Simulation summary

TaSe₂ (tantalum(IV) selenide) [#194]; vdW-DF-cx; barrier to sliding 3.02 meV/Å²; barrier to sliding, at the harder gap if there are two 3.02 meV/Å²
SrSiTeO₆ [#149]; DFT (r2SCAN); hole mass (in the ab plane) 8.9 m_e; hole mass (along c) 6.8 m_e
Ba₂CaZn [#35]; DFT-PBEsol (remark: doubtful: it relaxed to a cell whose proportions differ from the given one's by over 8%); volume 39.3 Å³ per atom
AgCNS [Pnnm], +1.5% biaxial strain in the (001) plane; hybrid DFT (HSE06); longest distance from C to its first shell of neighbours 1.158 Å; strain normal to the (001) plane -0.811 %
TiTaWRu [#99]; DFT (r2SCAN); plasma frequency 5.31 eV; rms Fermi velocity 5.66 ×10⁵ m/s; resistivity times mean free path 10.9 ×10⁻¹⁶ Ω m²; lowest plasma frequency 4.79 eV; highest plasma frequency 5.56 eV; resistivity times mean free path along best axis 10.0 ×10⁻¹⁶ Ω m²
Cu₄ZrS₄ [#121], +0.8% biaxial strain in the (110) plane; r²SCAN+D3(BJ); computed band gap 1.91 eV
TiPdAu₃ [#8], (001)-oriented surface; DFT (r2SCAN); surface energy 1.59 J/m²
BaMn₂(PO₄)₂ [#148]; r²SCAN+U; net magnetic moment 0.00 μB per atom
monoclinic hafnium(IV) oxide [#14], N_O-N_O pair; PBE0 (remark: N_O–N_O(+6) may not be converged); transition level above valence band (+6/+4) 0.76 eV
melt-quenched amorphous La₁₈.₁₈O₆₃.₆₄Si₁₈.₁₈, Cl_O center; hybrid DFT (HSE06) (remark: this method missed its lab check; a learned potential made the glass; only 2 of 6 sites gave a value); standard deviation over sites of the vertical level above valence band (charge -1 to 0) 0.13 eV
CdZn₄O₅ [#36]; PET-MAD, harmonic, on a structure that the potential relaxed and DFT didn't; lowest optical phonon at Γ (negative if imaginary) by a learned potential 12 cm⁻¹; highest phonon at Γ without the LO shift by a learned potential 584 cm⁻¹; lowest phonon among the waves that double the cell (negative if imaginary) by a learned potential 6 cm⁻¹; most imaginary phonon (negative, or 0 if there is none) by a learned potential 0 cm⁻¹; top of the phonon spectrum by a learned potential 584 cm⁻¹; mean phonon frequency by a learned potential 302 cm⁻¹
TiNb₂Pd₈ [#12]; DFT (r2SCAN); mean Bader basin volume (Ti) 9.9 Å³; mean Bader basin volume (Nb) 12.9 Å³; mean Bader basin volume (Pd) 16.7 Å³
Y₂Pd₃Ge₄ [#64]; DFT (r2SCAN); unscreened plasma energy of free electrons 3.42 eV; least unscreened plasma energy over polarisations 3.26 eV; lowest plasmon 15.74 eV; plasmonic quality −ε1/ε2 at 633 nm 0.26; sunlight absorbed by an opaque piece 40 %; daylight through a 10 nm film 26 %
CsBaTa₆Cl₁₈ [#163]; r²SCAN+rVV10; electrons per atom (filled shells, Cs 5p) 6.0; band centre from the Fermi level (filled shells, Cs 5p) -8.58 eV; electrons per atom (filled shells, Ba 5p) 6.0; band centre from the Fermi level (filled shells, Ba 5p) -13.15 eV; electrons per atom (filled shells, Ta 5d) 3.5; band centre from the Fermi level (filled shells, Ta 5d) -3.46 eV
VNi₆In [#123]; DFT (r2SCAN); computed band gap 0.00 eV
Pd2GeO6 [C2/m], holes; r²SCAN+SOC; Seebeck coefficient at 600 K (doping 1e+18 per cm³) 781 μV/K; Seebeck coefficient at 600 K (doping 1e+19 per cm³) 582 μV/K; Seebeck coefficient at 600 K (doping 1e+20 per cm³) 385 μV/K; Seebeck coefficient at 600 K (doping 1e+21 per cm³) 195 μV/K